rhombohedral I<sub>2</sub>NaTl [R-3m, No. 166] was studied in r²SCAN+rVV10 shifted to the HSE06 gap, where its refractive index in the long-wavelength limit equals 2.13, its high-frequency dielectric constant ε<sub>∞</sub> equals 4.54, its index of refraction n for 589 nm light equals 2.24, its birefringence Δn at long wavelengths equals 0.072, its Δn at 589 nm equals 0.091 and its ν<sub>d</sub> equals 14.
orthorhombic BaCaCl<sub>8</sub>Pb<sub>2</sub> [Pmmm, No. 47] was studied in r²SCAN shifted to the HSE06 gap with spin–orbit coupling, where its refractive index in the long-wavelength limit equals 1.95, its high-frequency dielectric constant ε<sub>∞</sub> equals 3.81, its index of refraction n for 589 nm light equals 2.01, its birefringence Δn at long wavelengths equals 0.007, its Δn at 589 nm equals 0.008 and its ν<sub>d</sub> equals 21.
tetragonal Cs<sub>3</sub>RbTe<sub>2</sub> [P-4m2, No. 115] was studied in r²SCAN+rVV10 shifted to the HSE06 gap, where its refractive index in the long-wavelength limit equals 1.90, its high-frequency dielectric constant ε<sub>∞</sub> equals 3.60, its index of refraction n for 589 nm light equals 2.02, its birefringence Δn at long wavelengths equals 0.001, its Δn at 589 nm equals 0.001 and its direct absorption onset at α = 1 μm⁻¹ equals 3.04 eV.
triclinic CaO<sub>6</sub>Sc<sub>2</sub>V [P1, No. 1] was studied in r²SCAN+U shifted to the HSE06 gap, where its refractive index in the long-wavelength limit equals 2.04, its high-frequency dielectric constant ε<sub>∞</sub> equals 4.17, its index of refraction n for 589 nm light equals 2.09, its birefringence Δn at long wavelengths equals 0.105, its Δn at 589 nm equals 0.114 and its ν<sub>d</sub> equals 26.
Within r²SCAN+U shifted to the HSE06 gap, huntite-type B<sub>4</sub>Fe<sub>3</sub>O<sub>12</sub>Y [R32, No. 155] is found to have a refractive index in the long-wavelength limit of 1.92, a high-frequency dielectric constant ε<sub>∞</sub> of 3.68, an index of refraction n for 589 nm light of 1.97, a birefringence Δn at long wavelengths of 0.077, a Δn at 589 nm of 0.085 and a ν<sub>d</sub> of 23.
Within r²SCAN+U shifted to the HSE06 gap, monoclinic BaFe<sub>2</sub>O<sub>14</sub>P<sub>4</sub> [C2/c, No. 15] is found to have a refractive index in the long-wavelength limit of 1.74, a high-frequency dielectric constant ε<sub>∞</sub> of 3.02, an index of refraction n for 589 nm light of 1.77, a birefringence Δn at long wavelengths of 0.024, a Δn at 589 nm of 0.029 and a ν<sub>d</sub> of 28.
Within r²SCAN+U shifted to the HSE06 gap, Cs3UI2Cl6 [C2/m] is found to have a refractive index in the long-wavelength limit of 1.79, a high-frequency dielectric constant ε<sub>∞</sub> of 3.21, an index of refraction n for 589 nm light of 1.76, a birefringence Δn at long wavelengths of 0.142, a Δn at 589 nm of 0.263 and a direct absorption onset at α = 1 μm⁻¹ of 1.73 eV.
Within r²SCAN shifted to the HSE06 gap, monoclinic CrNaS<sub>4</sub>Ti [Cm, No. 8] is found to have a refractive index in the long-wavelength limit of 2.96, a high-frequency dielectric constant ε<sub>∞</sub> of 8.76, an index of refraction n for 589 nm light of 2.95, a birefringence Δn at long wavelengths of 0.771, a Δn at 589 nm of 1.517 and a direct absorption onset at α = 1 μm⁻¹ of 1.21 eV.
monoclinic Cl<sub>9</sub>In<sub>2</sub>Nb<sub>3</sub> [C2/m, No. 12] was studied in r²SCAN shifted to the HSE06 gap, where its refractive index in the long-wavelength limit equals 2.54, its high-frequency dielectric constant ε<sub>∞</sub> equals 6.44, its index of refraction n for 589 nm light equals 2.20, its birefringence Δn at long wavelengths equals 0.016, its Δn at 589 nm equals 0.106 and its direct absorption onset at α = 1 μm⁻¹ equals 1.48 eV.
Within r²SCAN+rVV10 shifted to the HSE06 gap, monoclinic C<sub>20</sub>H<sub>15</sub>BrO<sub>3</sub>S [P2<sub>1</sub>, No. 4] is found to have a refractive index in the long-wavelength limit of 1.83, a high-frequency dielectric constant ε<sub>∞</sub> of 3.35, an index of refraction n for 589 nm light of 1.89, a birefringence Δn at long wavelengths of 0.286, a Δn at 589 nm of 0.339 and a ν<sub>d</sub> of 18.
Within r²SCAN+U shifted to the HSE06 gap, triclinic O<sub>24</sub>P<sub>7</sub>V<sub>4</sub> [P-1, No. 2] is found to have a refractive index in the long-wavelength limit of 1.85, a high-frequency dielectric constant ε<sub>∞</sub> of 3.42, an index of refraction n for 589 nm light of 1.36, a birefringence Δn at long wavelengths of 0.226, a Δn at 589 nm of 0.514 and a direct absorption onset at α = 1 μm⁻¹ of 1.52 eV.
Within r²SCAN+rVV10 shifted to the HSE06 gap, orthorhombic Br<sub>2</sub>Ga [Pnna, No. 52] is found to have a refractive index in the long-wavelength limit of 2.03, a high-frequency dielectric constant ε<sub>∞</sub> of 4.12, an index of refraction n for 589 nm light of 2.10, a birefringence Δn at long wavelengths of 0.040, a Δn at 589 nm of 0.044 and a ν<sub>d</sub> of 19.
monoclinic La<sub>2</sub>O<sub>7</sub>Ti<sub>2</sub> was studied in r²SCAN shifted to the HSE06 gap, where its refractive index in the long-wavelength limit equals 2.18, its high-frequency dielectric constant ε<sub>∞</sub> equals 4.75, its index of refraction n for 589 nm light equals 2.24, its birefringence Δn at long wavelengths equals 0.055, its Δn at 589 nm equals 0.060 and its ν<sub>d</sub> equals 28.
orthorhombic CdCl<sub>4</sub>Li<sub>2</sub> [Imma, No. 74] was studied in r²SCAN shifted to the HSE06 gap, where its refractive index in the long-wavelength limit equals 1.73, its high-frequency dielectric constant ε<sub>∞</sub> equals 3.00, its index of refraction n for 589 nm light equals 1.76, its birefringence Δn at long wavelengths equals 0.016, its Δn at 589 nm equals 0.018 and its ν<sub>d</sub> equals 43.
Within r²SCAN shifted to the HSE06 gap, Rb2NaTcF6 [I4/mmm] is found to have a refractive index in the long-wavelength limit of 1.51, a high-frequency dielectric constant ε<sub>∞</sub> of 2.28, an index of refraction n for 589 nm light of 1.52, a birefringence Δn at long wavelengths of 0.004, a Δn at 589 nm of 0.004 and a direct absorption onset at α = 1 μm⁻¹ of 4.48 eV.
Sr5Ca3Mn3Ti5O24 [P1] was studied in r²SCAN+U shifted to the HSE06 gap, where its refractive index in the long-wavelength limit equals 2.33, its high-frequency dielectric constant ε<sub>∞</sub> equals 5.43, its index of refraction n for 589 nm light equals 2.49, its birefringence Δn at long wavelengths equals 0.024, its Δn at 589 nm equals 0.060 and its direct absorption onset at α = 1 μm⁻¹ equals 2.55 eV.